Computed values

Calculations on LiNiNbO$_{4}$ in P4$_{1}$22 (temperature: 300) with r²SCAN+U yield a r2SCAN+U BTE 4ph share of heat-carrying phonon scattering at room temperature of 7.1 %, a Λ$_{50}$ (r2SCAN+U phonon BTE, 300 K) of 62.3 nm and a gain in phonon thermal conductivity at room temperature with a single isotope per element (r2SCAN with a Hubbard U) of 0.55 %.